Simulation summary

Rb3Gd(BO3)2 (space group P-3m1) by r2SCAN → m_e* in the ab plane 0.66 mₑ, electron effective mass along c 0.41 mₑ
GaCu2GdSr2O7 (space group Ima2) by r2SCAN → electron effective mass along c 0.69 mₑ, electron effective mass along [010] 0.69 mₑ, a-axis electron effective mass 44 mₑ
C16H15N3O4 (space group P-1) by r2SCAN+rVV10 → electron effective mass at 19° from [1−10] 7.4 mₑ, electron effective mass at 13° from [110] 12 mₑ, electron effective mass in a direction tilted 7 degrees from the perpendicular to the ab plane 30 mₑ
AgInGeS4 (space group I-4) by r2SCAN+rVV10 → m_e* in the ab plane 0.25 mₑ, electron effective mass along c 0.33 mₑ
NdCsS4 (space group P4/nbm) by r2SCAN+rVV10 → m_e* in the ab plane 0.43 mₑ, electron effective mass along c 2.5 mₑ
CuAsSe2 (space group Pna21) by r2SCAN → electron effective mass along c 0.67 mₑ, electron effective mass along [010] 0.73 mₑ, a-axis electron effective mass 0.77 mₑ
RhSbAs (space group P2_1/c) by r2SCAN → electron effective mass at 6° from [101] 1.1 mₑ, electron effective mass perpendicular to that direction 0.27 mₑ
C13H18N2O4S (space group P-1) by r2SCAN+rVV10 → electron effective mass m_e* at 4° from c 10 mₑ, m_e* (10° from [100]) 34 mₑ
LuOCl (lutetium oxychloride) (space group R-3m) by r2SCAN+rVV10 → m_e* in the ab plane 0.93 mₑ
InNa2KCl6 (space group R3) by r2SCAN+rVV10 → m_e* in the ab plane 0.90 mₑ, electron effective mass along c 0.94 mₑ
CuAcRbO3 (space group C2/m) by r2SCAN → electron effective mass along [010] 0.57 mₑ, a-axis electron effective mass 16 mₑ
C19H11Cl2MnN3 (space group P-1) by r2SCAN+rVV10 → electron effective mass at 2° from [101] 1.1 mₑ, electron effective mass at 18° from [1−1−1] 15 mₑ, electron effective mass at 6° from [110] 25 mₑ
Mg2B24C (space group P-4n2) by r2SCAN → m_e* in the ab plane 0.61 mₑ, electron effective mass along c 0.27 mₑ
HfLi2Br6 (space group P-31m) by r2SCAN+rVV10 → m_e* in the ab plane 2.3 mₑ, electron effective mass along c 10 mₑ
C16H13N3 (space group P-1) by r2SCAN+rVV10 → electron mass in a direction 23° away from the perpendicular to the b–c plane 10 mₑ, electron effective mass in a direction tilted 12 degrees from the perpendicular to the ab plane 14 mₑ, m_e* at 13° from b 29 mₑ
Cr2ErTlO8 (space group P-3m1) by r2SCAN → m_e* in the ab plane 1.5 mₑ, electron effective mass along c 14 mₑ